r²SCAN+rVV10 gives Mn2TaSe6 (C2/m) an energy above hull of 26 meV/atom, a cohesive energy of 4.24 eV/atom, a states at Fermi level of 0.32 per eV per atom, an unenhanced Sommerfeld coefficient of 6.84 mJ/(mol K²), a density of 6.43 g/cm³ and a formation energy with spin-orbit coupling of -0.747 eV/atom.
PET-OMAD-S (machine-learned potential) gives ilmenite-type magnesium metastannate (MgSnO3) a mean linear thermal expansion coefficient at 300 K of 7.778 10⁻⁶/K, a mean Grüneisen parameter at 300 K of 1.223, a heat capacity at constant pressure at 300 K of 95.85 J/(mol K) and an entropy at 298.15 K of 84.65 J/(mol K).
DFT-r2SCAN gives Mg3CrRh4 (P4/mmm) an energy above hull of 19 meV/atom, a cohesive energy of 4.20 eV/atom, a states at Fermi level of 0.48 per eV per atom, an unenhanced Sommerfeld coefficient of 9.12 mJ/(mol K²) and a density of 7.72 g/cm³.
PBEsol+DMFT gives Nb2Mn3Al (P4/mmm) (on the lattice of V2Mn3Al) an electronic heat capacity coefficient γ of 30.252 mJ/(mol K²).